Simulation summary

Calculations on tetragonal LiCuAl2 intermetallic (P4/mmm, tetragonal) with r²SCAN yield a solar-weighted absorptance of a planar surface of 23 %, a plasmonic figure of merit −ε′/ε″ at 350 nm of 1.37, an optical reflectivity at a wavelength of 350 nm of 74 %, a T_vis (daylight, 10 nm thick film) of 20 %, a polarization contrast in reflectance at 350 nm of 7 points and an E_p,mid/E_p,max of the three principal plasma energies of 0.81.